Computed values

## La21Fe8C12Sb7 (Fm-3m)
r2SCAN meta-GGA results
states at the Fermi level: 0.44 per eV per atom